DFT results

VTiCa2N4 in P2_1/m, double counting: following, bands: pbesol, kelvin: 600
functional: PBEsol+DMFT at 600 K
relative DMFT spectral weight of the magnetic ions at the poorer gap edge (taken as 0 for no gap or a gap set by a wide band): 0.00 %

Hf2N2S in P6_3/mmc
functional: r2SCAN meta-GGA
F_vib(50 K): 63 meV/atom
F_vib(100 K): 61 meV/atom
F_vib(200 K): 51 meV/atom
F_vib(298 K): 32 meV/atom
F_vib(600 K): -60 meV/atom
F_vib(1000 K): -239 meV/atom

ZnSiAsP in I212121, P on As's site, in the growth that favours it most
functional: r2SCAN with HSE06 band edges
energy of defect formation with the Fermi level at the gap centre: -0.05 eV

TiV2Ir in P42/mmc
functional: HSE06 hybrid DFT
calculated E_gap: 0.0 eV

CoTiAs in Pnma
functional: r2SCAN meta-GGA
titanium 3d occupation number per atom: 3.0
occupied Ti 3d band center relative to the Fermi level: -2.32 eV
cobalt 3d occupation number per atom: 8.0
occupied Co 3d band center relative to the Fermi level: -1.93 eV
arsenic 4s occupation number per atom: 1.5
occupied As 4s band center relative to the Fermi level: -12.73 eV

Rb3HSe2O8 in C2/m
functional: r2SCAN meta-GGA
convex hull distance ΔE_hull: 0.0 meV/atom
cohesive energy E_c: 3.69 eV/atom
density: 3.77 g/cc

La2Ag6Zn3 in P-62m
functional: r2SCAN meta-GGA
product of resistivity and electron mean free path along the least favourable axis: 24.9 ×10⁻¹⁶ Ω m²

AgTaHf2 in P4/mmm
functional: r2SCAN meta-GGA
calculated E_gap: 0.0 eV